Simulation summary

La2PdGa3Ge4 in P-4m2 | DFT-r2SCAN | energy above hull: 108 meV/atom | cohesive energy: 4.14 eV/atom | states at Fermi level: 0.29 per eV per atom | unenhanced Sommerfeld coefficient: 6.8 mJ/(mol K²) | density: 7.13 g/cm³
Sc5Si3 in P63/mcm | DFT-r2SCAN | energy above hull: 0.0 meV/atom | cohesive energy: 5.08 eV/atom | states at Fermi level: 0.60 per eV per atom | unenhanced Sommerfeld coefficient: 11.36 mJ/(mol K²) | density: 3.27 g/cm³ [experiment: density 3.299 g/cm³ (X-ray)]